Task: estimate the DFT-HSE06 result for Mg3Sc2O6 (space group #160).
Answer: unit cell volume (hexagonal axes) 399.6 Å³, number of atoms in the cell 33 and volume per atom 12.11 Å³

Q: What does WC give for HfN (hafnium nitride) (space group #194)?
A: The unit cell volume is 45.89 Å³ and the number of formula units Z is 2.

Task: estimate the PET-OMAD-S (machine-learned potential) result for Pb5ZnSe6 (space group #12).
Answer: volume of the unit cell 646.1 Å³ and number of atoms in the cell 24

Q: What does r²SCAN+rVV10 give for monoclinic thallium gallium diselenide?
A: The volume of the unit cell (64 atoms) is 1773 Å³.

Task: estimate the DFT-r2SCAN result for Sn3VMo3SbO16 (space group #11).
Answer: volume of the conventional unit cell 826.6 Å³ and number of formula units Z 2

Task: estimate the r²SCAN+U+rVV10 result for MgCo2Cl6 (space group #58).
Answer: unit cell volume (18 atoms) 366.3 Å³

Q: What does DFT-HSE06 give for PdCu15 (space group P-6m2)?
A: The cell volume is 196.1 Å³, the number of formula units Z is 1 and the volume per atom is 12.26 Å³.

Task: estimate the PET-OMat-S (machine-learned potential) result for Pt4Al (space group I4/m).
Answer: unit cell volume (Z = 2) 153.4 Å³ and volume per atom 15.34 Å³